First-principles data

According to rev-vdW-DF2, tetragonal CaMgTe2Mo2O12 (P-4, no. 81) has a unit cell volume (Z = 1) of 247.5 Å³ and a volume per atom of 13.75 Å³. At the HSE06 level, NiGe (P213) shows a unit cell volume (Z = 4) of 101.6 Å³. At the r2SCAN level, monoclinic Ba2Ni2In3 (C2/m, no. 12) shows a unit cell volume of 360.6 Å³, a number of formula units Z of 2 and a volume per atom of 25.76 Å³. At the HSE06 level, tetragonal Sr4PBiS (I4mm, no. 107) shows a unit cell volume (Z = 2) of 494.3 Å³. At the PBEsol level, o-LuFeO3 (remark: doubtful) shows a unit cell volume (Z = 4) of 203.4 Å³ and a volume per atom of 10.17 Å³. According to r2SCAN, tetragonal Sr4PdTl3 (P4/mmm, no. 123) has a unit cell volume (8 atoms) of 252.6 Å³. According to r2SCAN+U, Cr4Si2O7Br2 (Pc) has a unit cell volume (Z = 4) of 874.2 Å³ and a volume per atom of 14.57 Å³. According to r2SCAN, hexagonal MoNiP2 (P6_3/mmc, no. 194) has a unit cell volume (8 atoms) of 107.0 Å³ and a volume per atom of 13.37 Å³. According to r2SCAN, tetragonal Al3PAs2 (I-4m2, no. 119) has a unit cell volume of 264.4 Å³ and a number of atoms in the cell of 12. According to MACE-MPA-0 (machine-learned potential), orthorhombic TaCr2B4 (Immm, no. 71) has a unit cell volume of 122.7 Å³, a number of formula units Z of 2 and a volume per atom of 8.766 Å³. At the HSE06 level, orthorhombic PbSe2 (Pnnm, no. 58) shows a unit cell volume of 192.9 Å³ and a number of atoms in the cell of 6. At the r2SCAN level, monoclinic Hf3Zr2Ni2 (C2/m, no. 12) shows a unit cell volume (14 atoms) of 268.5 Å³ and a volume per atom of 19.18 Å³. According to PET-OMat-S (machine-learned potential), cubic CoPt (Pm-3m, no. 221) has a unit cell volume (2 atoms) of 27.12 Å³ and a volume per atom of 13.56 Å³. According to PBEsol, monoclinic Ti3Nb3Ta2C6 (Pm, no. 6) has a unit cell volume (Z = 1) of 166.0 Å³. According to HSE06, orthorhombic GeO2 (Ima2, no. 46) has a unit cell volume (Z = 8) of 474.3 Å³. At the PBEsol level, monoclinic Ni2PAs (C2/m, no. 12) shows a unit cell volume of 207.7 Å³ and a number of formula units Z of 4. At the PBEsol level, tetragonal SnGe7S2Se4Te2 (I4mm, no. 107) shows a unit cell volume (32 atoms) of 736.6 Å³. According to r2SCAN, Ge has a unit cell volume (8 atoms) of 183.2 Å³. At the PET-OMat-S (machine-learned potential) level, cubic LiTlC (F-43m, no. 216) shows a unit cell volume of 175.3 Å³ and a number of atoms in the cell of 12. According to MACE-MPA-0 (machine-learned potential), CeFe2P2 (I4/mmm) has a unit cell volume (Z = 2) of 147.5 Å³. According to PBEsol, Sc3Y2AlN6 (Cm) has a unit cell volume (24 atoms) of 284.6 Å³. At the LDA level, B2 PdCu (Pm-3m, no. 221) shows a unit cell volume of 25.16 Å³, a number of atoms in the cell of 2 and a volume per atom of 12.58 Å³. According to PET-OMat-S (machine-learned potential), orthorhombic Y4Bi3Sb (Cmmm, no. 65) has a unit cell volume (Z = 2) of 501.6 Å³. According to r2SCAN, Pt2TiGa (P63/mmc) has a unit cell volume of 128.0 Å³ and a number of formula units Z of 2. According to PET-OMAD-S (machine-learned potential), Sr2IrPt3Al4 (P-4m2) has a unit cell volume of 190.2 Å³ and a number of atoms in the cell of 10. According to r2SCAN+rVV10, linnaeite (Co3S4) has a unit cell volume (Z = 8) of 834.4 Å³ and a volume per atom of 14.90 Å³. According to PBEsol, trigonal PbZnO2 (P3_121, no. 152) has a unit cell volume (12 atoms) of 185.7 Å³. According to LDA, rhombohedral SnSi7 (R3, no. 146) has a unit cell volume (hexagonal axes) of 454.1 Å³ and a number of formula units Z of 3. At the r2SCAN+D3(BJ)-ATM+SOC level, Rh3P3I5Br (P31m) shows a unit cell volume of 304.4 Å³ and a number of formula units Z of 1. At the r2SCAN level, monoclinic Ba2Cu2ThS5 (C2/m, no. 12) shows a unit cell volume (Z = 2) of 480.6 Å³ and a volume per atom of 24.03 Å³. At the r2SCAN+rVV10 level, orthorhombic AgAlS2 (Pmc2_1, no. 26) shows a unit cell volume of 167.8 Å³ and a number of formula units Z of 2. According to r2SCAN+D3(BJ), monoclinic InSeF (C2/m, no. 12) has a unit cell volume of 254.4 Å³ and a number of atoms in the cell of 12.